r2SCAN+SOC gives SrSnS3 in Pnma (remark: The undoped crystal's own electrons and holes change the coefficient by 10 μV/K or more up to 10¹⁸ per cm³ at 900 K, and the second set's often at heavier doping and lower temperature too. Those values hang on the gap, and on giving electrons and holes the same relaxation time. r2SCAN usually makes a gap too narrow. HSE06 gives these bands a gap of 1.61 eV) an intrinsic carrier concentration ni at T = 600 K of 3.8e+15 cm⁻³ and an intrinsic carrier concentration ni at T = 900 K of 2.6e+17 cm⁻³.
HSE06+SOC predicts that Cu2HgSSe3Si in Cm has an intrinsic carrier concentration ni at T = 600 K of 6.4e+14 cm⁻³ and an intrinsic carrier concentration ni at T = 900 K of 4.6e+16 cm⁻³.
HSE06+SOC predicts that C3Sr2 in Fdd2 has an intrinsic carrier concentration ni at T = 900 K of 8.9e+15 cm⁻³.
r2SCAN+SOC gives Ca3Rh8B6 in Fmmm (remark: The undoped crystal's own electrons and holes change the coefficient by 10 μV/K or more up to 10²¹ per cm³ at 300 K, up to 10²¹ at 600 K and up to 10²¹ at 900 K, and the second set's often at heavier doping and lower temperature too. Those values, of which some even have their sign reversed, hang on the overlap, and on giving electrons and holes the same relaxation time. r2SCAN can close a real gap) an intrinsic carrier concentration ni at T = 300 K of 2e+21 cm⁻³, an intrinsic carrier concentration ni at T = 600 K of 2.1e+21 cm⁻³ and an intrinsic carrier concentration ni at T = 900 K of 2.3e+21 cm⁻³.
r2SCAN+SOC predicts that As2SrZn2 in P-3m1 (remark: The undoped crystal's own electrons and holes change the coefficient by 10 μV/K or more up to 10¹⁹ per cm³ at 900 K, and the second set's often at heavier doping and lower temperature too. Those values hang on the gap, and on giving electrons and holes the same relaxation time. r2SCAN usually makes a gap too narrow. HSE06 gives these bands a gap of 1.05 eV) has an intrinsic carrier concentration ni at T = 300 K of 3.5e+13 cm⁻³, an intrinsic carrier concentration ni at T = 600 K of 5e+16 cm⁻³ and an intrinsic carrier concentration ni at T = 900 K of 7.9e+17 cm⁻³.
r2SCAN+SOC gives Ba2RhTeO6 in R-3m (remark: The undoped crystal's own electrons and holes change the coefficient by 10 μV/K or more up to 10¹⁸ per cm³ at 900 K, and the second set's often at heavier doping and lower temperature too. Those values hang on the gap, and on giving electrons and holes the same relaxation time. r2SCAN usually makes a gap too narrow. HSE06 gives these bands a gap of 1.47 eV) an intrinsic carrier concentration ni at T = 600 K of 4.6e+16 cm⁻³ and an intrinsic carrier concentration ni at T = 900 K of 1.3e+18 cm⁻³.
HSE06+SOC predicts that zinc-blende cadmium oxide has an intrinsic carrier concentration ni at T = 600 K of 3.5e+15 cm⁻³ and an intrinsic carrier concentration ni at T = 900 K of 1.6e+17 cm⁻³.
r2SCAN+SOC gives PdS4Sb2 in P21/c (remark: The undoped crystal's own electrons and holes change the coefficient by 10 μV/K or more up to 10¹⁹ per cm³ at 900 K, and the second set's often at heavier doping and lower temperature too. Those values hang on the gap, and on giving electrons and holes the same relaxation time. r2SCAN usually makes a gap too narrow. HSE06 gives these bands a gap of 1.40 eV) an intrinsic carrier concentration ni at T = 600 K of 4.6e+16 cm⁻³ and an intrinsic carrier concentration ni at T = 900 K of 1.3e+18 cm⁻³.
HSE06+SOC gives α-tin monosulfide an intrinsic carrier concentration ni at T = 600 K of 3.2e+16 cm⁻³ and an intrinsic carrier concentration ni at T = 900 K of 5.4e+17 cm⁻³.
r2SCAN+SOC gives Ag2Se2SnTe in Cmc21 (remark: The undoped crystal's own electrons and holes change the coefficient by 10 μV/K or more up to 10¹⁸ per cm³ at 300 K, up to 10¹⁹ at 600 K and up to 10²⁰ at 900 K, and the second set's often at heavier doping and lower temperature too. Those values, of which some even have their sign reversed, hang on the gap, and on giving electrons and holes the same relaxation time. r2SCAN usually makes a gap too narrow. HSE06 gives these bands a gap of 0.63 eV) an intrinsic carrier concentration ni at T = 300 K of 6.3e+16 cm⁻³, an intrinsic carrier concentration ni at T = 600 K of 1.3e+18 cm⁻³ and an intrinsic carrier concentration ni at T = 900 K of 5.6e+18 cm⁻³.
r2SCAN+SOC predicts that Zn4In2O7 in P63/mmc (remark: The undoped crystal's own electrons and holes change the coefficient by 10 μV/K or more up to 10¹⁸ per cm³ at 900 K, and the second set's often at heavier doping and lower temperature too. Those values hang on the gap, and on giving electrons and holes the same relaxation time. r2SCAN usually makes a gap too narrow) has an intrinsic carrier concentration ni at T = 900 K of 1.2e+17 cm⁻³.
r2SCAN+SOC predicts that AlSeSn in R-3m (remark: The undoped crystal's own electrons and holes change the coefficient by 10 μV/K or more up to 10²⁰ per cm³ at 300 K, up to 10²⁰ at 600 K and up to 10²¹ at 900 K, and the second set's often at heavier doping and lower temperature too. Those values, of which some even have their sign reversed, hang on the overlap, and on giving electrons and holes the same relaxation time. r2SCAN can close a real gap. HSE06 gives these bands no gap) has an intrinsic carrier concentration ni at T = 300 K of 2.6e+20 cm⁻³, an intrinsic carrier concentration ni at T = 600 K of 3.2e+20 cm⁻³ and an intrinsic carrier concentration ni at T = 900 K of 4.1e+20 cm⁻³.
r2SCAN+SOC predicts that 1T-titanium disulfide in P-3m1 (remark: The undoped crystal's own electrons and holes change the coefficient by 10 μV/K or more up to 10¹⁹ per cm³ at 300 K, up to 10²⁰ at 600 K and up to 10²⁰ at 900 K, and the second set's often at heavier doping and lower temperature too. Those values hang on the gap, and on giving electrons and holes the same relaxation time. r2SCAN usually makes a gap too narrow. HSE06 gives these bands a gap of 0.57 eV) has an intrinsic carrier concentration ni at T = 300 K of 2.9e+18 cm⁻³, an intrinsic carrier concentration ni at T = 600 K of 3.2e+19 cm⁻³ and an intrinsic carrier concentration ni at T = 900 K of 1e+20 cm⁻³.
HSE06+SOC predicts that GeAsP in P21 has an intrinsic carrier concentration ni at T = 900 K of 1.2e+16 cm⁻³.
r2SCAN+SOC gives CuAu-ordered GaSb0.5As0.5 (remark: The undoped crystal's own electrons and holes change the coefficient by 10 μV/K or more up to 10¹⁹ per cm³ at 600 K and up to 10¹⁹ at 900 K, and the second set's often at heavier doping and lower temperature too. Those values, of which some even have their sign reversed, hang on the gap, and on giving electrons and holes the same relaxation time. r2SCAN usually makes a gap too narrow. HSE06 gives these bands a gap of 0.47 eV) an intrinsic carrier concentration ni at T = 300 K of 3.7e+16 cm⁻³, an intrinsic carrier concentration ni at T = 600 K of 1e+18 cm⁻³ and an intrinsic carrier concentration ni at T = 900 K of 5e+18 cm⁻³.
r2SCAN+SOC gives zeta-vanadium pentoxide (remark: The holes are so heavy that they may hop rather than move in bands, which the calculation assumes) an intrinsic carrier concentration ni at T = 900 K of 1.2e+16 cm⁻³.
r2SCAN+SOC gives In2Se2S in C2/m an intrinsic carrier concentration ni at T = 900 K of 6e+15 cm⁻³.
HSE06+SOC predicts that SrAuScTe3 in P21/m has an intrinsic carrier concentration ni at T = 300 K of 1.1e+14 cm⁻³, an intrinsic carrier concentration ni at T = 600 K of 8.8e+16 cm⁻³ and an intrinsic carrier concentration ni at T = 900 K of 1.2e+18 cm⁻³.
r2SCAN+SOC predicts that Ag2Ge3Li3 in Pn-3m (remark: The undoped crystal's own electrons and holes change the coefficient by 10 μV/K or more up to 10²¹ per cm³ at 300 K, up to 10²¹ at 600 K and up to 10²¹ at 900 K, and the second set's often at heavier doping and lower temperature too. Those values, of which some even have their sign reversed, hang on the overlap, and on giving electrons and holes the same relaxation time. r2SCAN can close a real gap. HSE06 gives these bands no gap) has an intrinsic carrier concentration ni at T = 300 K of 8.3e+20 cm⁻³, an intrinsic carrier concentration ni at T = 600 K of 9.3e+20 cm⁻³ and an intrinsic carrier concentration ni at T = 900 K of 1.1e+21 cm⁻³.
HSE06+SOC predicts that AuCuSe3Te in P21/m has an intrinsic carrier concentration ni at T = 300 K of 8.1e+15 cm⁻³, an intrinsic carrier concentration ni at T = 600 K of 8.6e+17 cm⁻³ and an intrinsic carrier concentration ni at T = 900 K of 5.8e+18 cm⁻³.
r2SCAN+SOC gives CuInSTe in R3m (remark: The undoped crystal's own electrons and holes change the coefficient by 10 μV/K or more up to 10²¹ per cm³ at 300 K, up to 10²¹ at 600 K and up to 10²¹ at 900 K, and the second set's often at heavier doping and lower temperature too. Those values, of which some even have their sign reversed, hang on the overlap, and on giving electrons and holes the same relaxation time. r2SCAN can close a real gap. HSE06 gives these bands no gap) an intrinsic carrier concentration ni at T = 300 K of 3.6e+20 cm⁻³, an intrinsic carrier concentration ni at T = 600 K of 4.3e+20 cm⁻³ and an intrinsic carrier concentration ni at T = 900 K of 5.4e+20 cm⁻³.
r2SCAN+SOC predicts that half-Heusler AlGeLi (remark: The undoped crystal's own electrons and holes change the coefficient by 10 μV/K or more up to 10¹⁸ per cm³ at 300 K, up to 10¹⁹ at 600 K and up to 10²⁰ at 900 K, and the second set's often at heavier doping and lower temperature too. Those values hang on the gap, and on giving electrons and holes the same relaxation time. r2SCAN usually makes a gap too narrow. HSE06 gives these bands a gap of 0.35 eV) has an intrinsic carrier concentration ni at T = 300 K of 1.2e+17 cm⁻³, an intrinsic carrier concentration ni at T = 600 K of 3.6e+18 cm⁻³ and an intrinsic carrier concentration ni at T = 900 K of 1.5e+19 cm⁻³.
HSE06+SOC gives wurtz-stannite Ag2CdGeS4 an intrinsic carrier concentration ni at T = 900 K of 7e+14 cm⁻³.
HSE06+SOC gives Sb2SeTe2 in R3m an intrinsic carrier concentration ni at T = 300 K of 1.1e+16 cm⁻³, an intrinsic carrier concentration ni at T = 600 K of 8.5e+17 cm⁻³ and an intrinsic carrier concentration ni at T = 900 K of 6.3e+18 cm⁻³.